Calculated properties

## PtCu5Au6 in Immm, #71
r²SCAN results
mean Bader charge (Pt): -0.28 e
mean Bader charge (Cu): 0.39 e
mean Bader charge (Au): -0.27 e

## Ca4AgAsSe2 in I4/mmm, #139, V_Ag⁰ defect
r²SCAN+rVV10 results
change of the net moment by a vacancy: 1 μB